NiAs-type BaO (P63/mmc) by PBEsol → unit cell volume (Z = 2) 79.44 Å³